Simulation summary

At the DFT-r2SCAN level, Hf2AgC [Cmcm, No. 63] shows an energy above the convex hull of 30 meV/atom, an energy of cohesion of 6.39 eV per atom, an electronic DOS g(E_F) of 0.49 per eV per atom, a Sommerfeld constant without mass enhancement of 4.60 mJ/(mol K²), a calculated density of 12.22 g/cm³ and a DFT+SOC formation energy of -0.587 eV per atom.
According to PBEsol+DMFT, the (010) surface of MgPtPd4 [Cmmm] (17.4 Å film) has a γ_el of 13.536 mJ/(mol K²).
According to PET-MAD, harmonic, at constant volume, on a structure that the potential relaxed and DFT didn't, Sr2SbF [P4/nmm, No. 129] has a harmonic heat capacity at 298 K by a learned potential of 95.2 J/(mol K).
According to PET-OMAD-S (machine-learned potential), ordered Sr0.5Ca0.5Cu2Si2 [Cmmm, No. 65] has a directionally averaged linear coefficient of thermal expansion (CTE) at room temperature of 12.52 ×10⁻⁶ K⁻¹, a mode-averaged Grüneisen parameter at room temperature of 1.419, a Cp (300 K) of 115.65 J/(mol K) and an entropy at 298.15 K of 144.95 J/(mol K).
At the r²SCAN+rVV10 level, melt-quenched amorphous 61.3In2O3·29ZnO·9.7HfO2 (remark: a learned potential made the glass) shows a vibrational entropy (300 K) of 2.72 k_B per atom and a zero-point energy per atom of 59.5 meV/atom.
According to r²SCAN+rVV10, CoCrSe2 [Pmm2, No. 25] has a vibrational entropy at 50 K of 15.6 J/(mol K), a vibrational entropy at 100 K of 46.0 J/(mol K), a vibrational entropy at 200 K of 97.6 J/(mol K), a vibrational entropy at 298 K of 133.2 J/(mol K), a vibrational entropy at 600 K of 200.4 J/(mol K) and a vibrational entropy at 1000 K of 250.8 J/(mol K).
At the PBEsol+DMFT level, Co6PdPtNi [Cm, No. 8] shows a γ_el of 154.80 mJ/(mol K²).
According to DFT-r2SCAN, YMn10Fe2 [C222_1, No. 20] has an energy above the convex hull of 71 meV/atom, an energy of cohesion of 3.49 eV per atom, an electronic DOS g(E_F) of 0.57 per eV per atom, a Sommerfeld constant without mass enhancement of 17.4 mJ/(mol K²) and a calculated density of 6.35 g/cm³.